Computed values

| Crystal | Space group | Functional | Result |
|---|---|---|---|
| RbBiZnO3 | P21/m | r²SCAN shifted to the HSE06 gap | refractive index at 589 nm for light polarized at 32° to a 1.87; refractive index at 589 nm at 39° to the c axis 2.03; index of refraction for b-polarized light (589 nm) 2.07 |
| Tl2PbNb2O7 | C2/m | r²SCAN+rVV10 shifted to the HSE06 gap | refractive index at 589 nm for light polarized at 39° to a 2.48; index of refraction for b-polarized light (589 nm) 2.55; refractive index at 589 nm at 28° to the c axis 2.66 |